Calculated properties

1. LuNpO3 in Pnma: r2SCAN+U largest sphere-integrated spin magnetisation 3.36 Bohr magnetons, total energy of the lowest non-AM ordering minus that of the lowest AM ordering -3.4 meV per magnetic atom
2. Ca2TiWO6 in P21/c: r2SCAN+U largest sphere-integrated spin magnetisation 0.85 Bohr magnetons, total energy of the lowest non-AM ordering minus that of the lowest AM ordering -22 meV per magnetic atom
3. K3Mg2NpS6 in C2/m: DFT (r2SCAN) largest sphere-integrated spin magnetisation 2.39 Bohr magnetons
4. hodgkinsonite (Zn2MnSiO4(OH)2): r2SCAN+U largest sphere-integrated spin magnetisation 4.27 Bohr magnetons, avg. spin splitting (VBM − 1 eV to VBM) 0.016 eV, avg. spin splitting (CBM to CBM + 1 eV) 0.009 eV, total energy of the lowest non-AM ordering minus that of the lowest AM ordering 0.0 meV per magnetic atom
5. HfCoCuIn in F-43m: DFT (r2SCAN) largest sphere-integrated spin magnetisation 1.53 Bohr magnetons
6. Co3(SeO3)3·H2O in P-1: r2SCAN+U largest sphere-integrated spin magnetisation 2.62 Bohr magnetons
7. CrRh3Se4 in P-43m: DFT (r2SCAN) largest sphere-integrated spin magnetisation 1.72 Bohr magnetons
8. CsMnCl3·2H2O in Pcca: r2SCAN+U largest sphere-integrated spin magnetisation 4.28 Bohr magnetons, total energy of the lowest non-AM ordering minus that of the lowest AM ordering -0.1 meV per magnetic atom; vs expt.: ordered moment 4 μB (for Mn, 0 K, neutron diffraction)
9. FeC6N2H4Br2 in Pmc21: r2SCAN+rVV10 largest sphere-integrated spin magnetisation 3.38 Bohr magnetons, total energy of the lowest non-AM ordering minus that of the lowest AM ordering -13 meV per magnetic atom
10. MnFeAl12 in Amm2: DFT (r2SCAN) largest sphere-integrated spin magnetisation 1.01 Bohr magnetons
11. VCrRh2 in P4/mmm: DFT (r2SCAN) largest sphere-integrated spin magnetisation 2.76 Bohr magnetons
12. C4H12Cl4FeP in P63mc: r2SCAN+rVV10 largest sphere-integrated spin magnetisation 3.78 Bohr magnetons, total energy of the lowest non-AM ordering minus that of the lowest AM ordering -4.2 meV per magnetic atom
13. La2Co2Ga2C in C2/m: DFT (r2SCAN) largest sphere-integrated spin magnetisation 0.86 Bohr magnetons
14. C10H8CuN2O6PV in P-1: r2SCAN+rVV10 largest sphere-integrated spin magnetisation 0.68 Bohr magnetons
15. AgNi2VSe4 in P-42m: DFT (r2SCAN) largest sphere-integrated spin magnetisation 0.76 Bohr magnetons
16. Ba6Mo3O14 in P3: r2SCAN+U largest sphere-integrated spin magnetisation 1.10 Bohr magnetons
17. MgV6O5F19 in P1: r2SCAN+U+rVV10 largest sphere-integrated spin magnetisation 0.82 Bohr magnetons
18. Y6Fe2Cu in Immm: DFT (r2SCAN) largest sphere-integrated spin magnetisation 2.43 Bohr magnetons
19. Sr3Co2NbO9 in C2: r2SCAN+U largest sphere-integrated spin magnetisation 2.63 Bohr magnetons, total energy of the lowest non-AM ordering minus that of the lowest AM ordering -161 meV per magnetic atom
20. Na3TlPu2Se6 in C2/m: r2SCAN+rVV10 largest sphere-integrated spin magnetisation 4.27 Bohr magnetons
21. Mg3MnCl8 in R-3m: r2SCAN+U+rVV10 largest sphere-integrated spin magnetisation 4.49 Bohr magnetons
22. Li2Ba2NpS5 in C2/m: DFT (r2SCAN) largest sphere-integrated spin magnetisation 2.93 Bohr magnetons
23. Nb2Fe3Ir in R-3m: DFT (r2SCAN) largest sphere-integrated spin magnetisation 2.73 Bohr magnetons
24. Rb3Bi3NpS8 in R-3m: r2SCAN+rVV10 largest sphere-integrated spin magnetisation 2.95 Bohr magnetons